Computed values

compound	space group	method	result
SrScAsH2	Cmcm	DFT-r2SCAN	mean on site force constant (Sr) 85 N/m; mean on site force constant (Sc) 140 N/m; mean on site force constant (As) 114 N/m; mean on site force constant (H) 50 N/m
CaAgF3	Pnma	DFT-r2SCAN	mean on site force constant (Ag) 53 N/m; mean on site force constant (Ca) 162 N/m; mean on site force constant (F) 74 N/m
CoFeF4	P2_1/c	r²SCAN+U	mean on site force constant (Co) 208 N/m; mean on site force constant (Fe) 192 N/m; mean on site force constant (F) 111 N/m
Gd2HfO5	Pnma	DFT-r2SCAN	mean on site force constant (Gd) 199 N/m; mean on site force constant (Hf) 527 N/m; mean on site force constant (O) 190 N/m
Ag2CdI4	I-42m	r²SCAN+rVV10	mean on site force constant (Ag) 41 N/m; mean on site force constant (Cd) 77 N/m; mean on site force constant (I) 64 N/m
Ca2V2O7(O2)	C2/c	DFT-r2SCAN	mean on site force constant (Ca) 121 N/m; mean on site force constant (V) 816 N/m; mean on site force constant (O) 285 N/m
MnSn(BO3)2	R-3	r²SCAN+U	mean on site force constant (Mn) 126 N/m; mean on site force constant (Sn) 426 N/m; mean on site force constant (B) 620 N/m; mean on site force constant (O) 341 N/m
CaTi4(AsO4)6	R-3	DFT-r2SCAN	mean on site force constant (Ca) 90 N/m; mean on site force constant (Ti) 364 N/m; mean on site force constant (As) 773 N/m; mean on site force constant (O) 277 N/m
CaMg2TeO6	R3	DFT-r2SCAN	mean on site force constant (Ca) 166 N/m; mean on site force constant (Mg) 162 N/m; mean on site force constant (Te) 760 N/m; mean on site force constant (O) 226 N/m
GaSe	P-6m2	r²SCAN+rVV10	mean on site force constant (Ga) 152 N/m; mean on site force constant (Se) 134 N/m
half-Heusler VRuSb	F-43m	DFT-r2SCAN	mean on site force constant (V) 154 N/m; mean on site force constant (Ru) 250 N/m; mean on site force constant (Sb) 222 N/m
stannite-type Cu2MgSnSe4	-	DFT-r2SCAN	mean on site force constant (Cu) 58 N/m; mean on site force constant (Mg) 91 N/m; mean on site force constant (Sn) 175 N/m; mean on site force constant (Se) 123 N/m
Cd5TeS4	R3m	r²SCAN+rVV10	mean on site force constant (Cd) 92 N/m; mean on site force constant (Te) 127 N/m; mean on site force constant (S) 118 N/m
Ca3MoN4	Pmn2_1	DFT-r2SCAN	mean on site force constant (Ca) 143 N/m; mean on site force constant (Mo) 688 N/m; mean on site force constant (N) 228 N/m
pyrochlore Dy2Ti2O7	-	DFT-r2SCAN	mean on site force constant (Dy) 200 N/m; mean on site force constant (Ti) 286 N/m; mean on site force constant (O) 198 N/m
PdInF6	P-1	DFT-r2SCAN	mean on site force constant (Pd) 486 N/m; mean on site force constant (In) 314 N/m; mean on site force constant (F) 124 N/m
HgPdP2O7	C2/c	DFT-r2SCAN	mean on site force constant (Hg) 187 N/m; mean on site force constant (Pd) 341 N/m; mean on site force constant (P) 965 N/m; mean on site force constant (O) 361 N/m
Sc2TeO6	P321	DFT-r2SCAN	mean on site force constant (Sc) 233 N/m; mean on site force constant (Te) 768 N/m; mean on site force constant (O) 232 N/m
CsPO2F2	Pnma	DFT-r2SCAN	mean on site force constant (Cs) 31 N/m; mean on site force constant (P) 1095 N/m; mean on site force constant (O) 382 N/m; mean on site force constant (F) 212 N/m
CuMnTeO6	P4_2nm	r²SCAN+U	mean on site force constant (Cu) 230 N/m; mean on site force constant (Mn) 360 N/m; mean on site force constant (Te) 578 N/m; mean on site force constant (O) 210 N/m
RbAsF6	R-3	DFT-r2SCAN	mean on site force constant (Rb) 31 N/m; mean on site force constant (As) 845 N/m; mean on site force constant (F) 186 N/m
V(BF4)2	C2/m	r²SCAN+U+rVV10	mean on site force constant (V) 227 N/m; mean on site force constant (B) 591 N/m; mean on site force constant (F) 237 N/m
CaMgIn4S8	R3m	DFT-r2SCAN	mean on site force constant (Ca) 125 N/m; mean on site force constant (Mg) 77 N/m; mean on site force constant (In) 119 N/m; mean on site force constant (S) 113 N/m
C12H8FeN10	C2/m	r²SCAN+rVV10	mean on site force constant (Fe) 452 N/m; mean on site force constant (C) 852 N/m; mean on site force constant (N) 638 N/m; mean on site force constant (H) 231 N/m
Ba6PtRu2O12Cl2	P-3m1	DFT-r2SCAN	mean on site force constant (Ba) 86 N/m; mean on site force constant (Pt) 703 N/m; mean on site force constant (Ru) 598 N/m; mean on site force constant (O) 178 N/m; mean on site force constant (Cl) 30 N/m
Al2SbO6	P42/mnm	DFT-r2SCAN	mean on site force constant (Al) 230 N/m; mean on site force constant (Sb) 387 N/m; mean on site force constant (O) 246 N/m
Cu2HgGeSeS3	Cm	DFT-r2SCAN	mean on site force constant (Cu) 59 N/m; mean on site force constant (Hg) 65 N/m; mean on site force constant (Ge) 212 N/m; mean on site force constant (Se) 135 N/m; mean on site force constant (S) 140 N/m
CaCdGe	P-62m	DFT-r2SCAN	mean on site force constant (Ca) 70 N/m; mean on site force constant (Cd) 64 N/m; mean on site force constant (Ge) 89 N/m
BaTb2PdO5	P4/mbm	DFT-r2SCAN	mean on site force constant (Ba) 92 N/m; mean on site force constant (Tb) 220 N/m; mean on site force constant (Pd) 402 N/m; mean on site force constant (O) 169 N/m
In2Se3	Cc	r²SCAN+rVV10	mean on site force constant (In) 140 N/m; mean on site force constant (Se) 113 N/m
Mg4V2O9	P-3c1	DFT-r2SCAN	mean on site force constant (Mg) 171 N/m; mean on site force constant (V) 473 N/m; mean on site force constant (O) 227 N/m
GeSe2	Fdd2	r²SCAN+rVV10	mean on site force constant (Ge) 219 N/m; mean on site force constant (Se) 126 N/m